First-principles data

compound	symmetry	method	result
Sn4MgAs5	P3m1	r2SCAN+rVV10	cell volume (Z = 2) 613.2 Å³
RbSrCaO6I	R3	PBEsol+D3(BJ)	cell volume (hexagonal axes) 466.8 Å³; number of formula units Z 3; volume per atom 15.56 Å³
ordered Zr0.5Ti0.5O2	Pc	MACE-MPA-0 (machine-learned potential)	cell volume (12 atoms) 136.5 Å³
HgBeP	P63/mmc	r2SCAN	cell volume (6 atoms) 107.6 Å³; volume per atom 17.94 Å³
CdI2-type MgI2	P-3m1	PET-OMAD-S+D3(BJ) (machine-learned potential)	cell volume 93.00 Å³; number of atoms in the cell 3; volume per atom 31.00 Å³
AgPd2Ca5	I4/mcm	r2SCAN	cell volume (Z = 4) 878.7 Å³
Ir2CaSr3O9	P21/c	r2SCAN	cell volume (Z = 4) 790.8 Å³
CoCuS2	R-3m	r2SCAN	cell volume (hexagonal axes) 192.7 Å³; number of atoms in the cell 12
In2YbO4	R-3m	PBEsol	cell volume (hexagonal axes) 301.5 Å³; number of formula units Z 3
Mo7Nb	P4/mmm	r2SCAN	cell volume 127.5 Å³; number of atoms in the cell 8; volume per atom 15.94 Å³
ZnAgMg	Imma	r2SCAN	cell volume (12 atoms) 208.7 Å³
δ-TiN	-	AM05	cell volume 74.44 Å³; number of atoms in the cell 8